DFT results

| formula | symmetry | case | theory | remark | result |
|---|---|---|---|---|---|
| cubic Tl<sub>2</sub>Mn<sub>2</sub>(SO<sub>4</sub>)<sub>3</sub>(111) | P2<sub>1</sub>3 | - | r²SCAN+U | may be polar | surface energy 0.6 J/m² |
| Sr4Cu2WMoO12 | P4/m | - | r²SCAN shifted to the HSE06 gap | - | refractive index at 589 nm (across c) 2.33; refractive index at 589 nm (along c) 2.10 |
| orthorhombic ZnBeTe<sub>2</sub> | Pmn2<sub>1</sub> | zinc on the beryllium site, under the most favorable growth conditions for the defect | r²SCAN+rVV10 with HSE06 band edges | - | formation energy with Fermi level at valence band top (charge 0) -0.01 eV |
| orthorhombic LaMg<sub>2</sub>CrN<sub>4</sub> | Pmn2<sub>1</sub> | - | r²SCAN | - | site moments (Cr) 0.82 μB |